Computed values

[GFN1-xTB (tight binding)] rhombohedral SnSiGe2 in R3m, rhombohedral: unit cell volume (hexagonal axes) = 304.2 Å³, number of formula units Z = 3
[r²SCAN] La2Rh2InSnGe2 in Immm: unit cell volume = 722.6 Å³, number of formula units Z = 4
[PBEsol] trigonal Cd3Zn3SSe5 in P3m1, trigonal: unit cell volume = 296.1 Å³, number of atoms in the cell = 12
[SCAN] cubic Ta4CN3 in Pm-3m, cubic: unit cell volume = 85.18 Å³, number of atoms in the cell = 8
[WC] hexagonal Ta6FeBi2 in P-62m, hexagonal: unit cell volume = 167.0 Å³, number of atoms in the cell = 9, volume per atom = 18.55 Å³
[r2SCAN+rVV10] tetragonal NaInTe2 in I-42d, tetragonal: unit cell volume = 594.6 Å³, number of atoms in the cell = 16
[r2SCAN+U] monoclinic BiFe10O16 in C2/m, monoclinic: unit cell volume = 630.2 Å³, number of formula units Z = 2, volume per atom = 11.67 Å³
[GFN1-xTB (tight binding)] tetragonal B3AlP4 in P-4m2, tetragonal: unit cell volume = 113.1 Å³, number of formula units Z = 1, volume per atom = 14.14 Å³